1. RhIrAl2 (P4/mmm): r2SCAN meta-GGA calculated band gap including spin-orbit coupling 0.00 eV
2. BaPt4Ge (C2/m): r2SCAN meta-GGA calculated band gap including spin-orbit coupling 0.00 eV
3. CaLaAu4 (Imm2): r2SCAN meta-GGA calculated band gap including spin-orbit coupling 0.00 eV
4. La3RhPt (P21/m): r2SCAN meta-GGA calculated band gap including spin-orbit coupling 0.00 eV
5. Hf2Pt9Ag (P4/mmm): r2SCAN meta-GGA calculated band gap including spin-orbit coupling 0.00 eV
6. KEuZnTe3 (Cmcm): r2SCAN+rVV10 calculated band gap including spin-orbit coupling 0.00 eV
7. Cs4SrSn3Br12 (Im-3m): r2SCAN+rVV10 calculated band gap including spin-orbit coupling 1.40 eV
8. As2Te1.5Se1.5 (C2/m), random-alloy phase: HSE06 hybrid DFT calculated band gap including spin-orbit coupling 0.83 eV, calculated lowest direct bandgap 1.00 eV, calculated bowing constant of the band gap 0.23 eV [experiment: undoped As2Te1.5Se1.5 (alloy, amorphous): optical gap = 0.94 eV (optical absorption edge)]
9. MgCoRhSn (F-43m): r2SCAN meta-GGA calculated band gap including spin-orbit coupling 0.00 eV
10. Ti5Sn (P-62m): r2SCAN meta-GGA calculated band gap including spin-orbit coupling 0.00 eV
11. La4BiTe7 (P-4m2): r2SCAN+rVV10 calculated band gap including spin-orbit coupling 0.00 eV
12. BiRhRuO6 (P42nm): r2SCAN meta-GGA calculated band gap including spin-orbit coupling 0.00 eV
13. Tl5RhO4 (C2/m): r2SCAN+rVV10 calculated band gap including spin-orbit coupling 0.00 eV
14. SrAu4Zn (C2/m): r2SCAN meta-GGA calculated band gap including spin-orbit coupling 0.00 eV
15. Pb4Zr3TiO12 (P1): HSE06 hybrid DFT calculated band gap including spin-orbit coupling 3.72 eV, mass density 7.90 g/cm³, energy above the convex hull of competing phases 45 meV/atom
16. Ba2Sr3CaMg2Si4O16 (Pm): HSE06 hybrid DFT calculated band gap including spin-orbit coupling 6.66 eV
17. La3Pt2Zn2Si4 (Immm): r2SCAN meta-GGA calculated band gap including spin-orbit coupling 0.00 eV
18. Ge2IrTe2Se2 (C2/m): r2SCAN+rVV10 calculated band gap including spin-orbit coupling 0.00 eV
19. Ca2Au4Ga3Al (P-4m2): r2SCAN meta-GGA calculated band gap including spin-orbit coupling 0.00 eV
20. Mg7Be8InS16 (P-4): r2SCANh calculated band gap including spin-orbit coupling 1.31 eV, mass density 2.45 g/cm³, energy above the convex hull of competing phases 101 meV/atom
21. AuSe2 (P21/m): r2SCAN meta-GGA calculated band gap including spin-orbit coupling 0.00 eV
22. YNi2Sb2 (P4/nmm): r2SCAN meta-GGA calculated band gap including spin-orbit coupling 0.00 eV
23. Ca0.369Ba0.631O (Fm-3m), random-alloy phase: HSE06 hybrid DFT calculated band gap including spin-orbit coupling 3.77 eV
24. Y12Cu5Bi (Immm): r2SCAN meta-GGA calculated band gap including spin-orbit coupling 0.00 eV
25. Pt2ZnIn (P4/mmm): r2SCAN meta-GGA calculated band gap including spin-orbit coupling 0.00 eV
26. K4Ac3PuO8 (R-3m): r2SCAN meta-GGA calculated band gap including spin-orbit coupling 0.74 eV
27. La6FeBi2 (P-62m): r2SCAN+rVV10 calculated band gap including spin-orbit coupling 0.00 eV
28. La4SbTeSe2 (Imma): HSE06 hybrid DFT calculated band gap including spin-orbit coupling 0.00 eV
29. MgSn4Se5 (R-3m): HSE06 hybrid DFT calculated band gap including spin-orbit coupling 0.00 eV
30. Rb2YOsO6 (Fm-3m): r2SCAN meta-GGA calculated band gap including spin-orbit coupling 0.00 eV
31. CePa9O20 (P-1): r2SCAN meta-GGA calculated band gap including spin-orbit coupling 0.00 eV
32. Ti2CuBi3 (P-4m2): r2SCAN meta-GGA calculated band gap including spin-orbit coupling 0.00 eV